Ta2O5-SiO2-TiO2 glass (molar ratio 53.8:30.8:15.4) | r2SCAN with HSE06's shift (remark: a learned potential made the glass) | calculated optical band gap (Tauc): 4.664 eV | n at 633 nm: 1.965
SiO2-Li2O-B2O3 glass (molar ratio 55.1:25.4:19.6) | r2SCAN with HSE06's shift (remark: a learned potential made the glass) | calculated optical band gap (Tauc): 7.08 eV | n at 633 nm: 1.527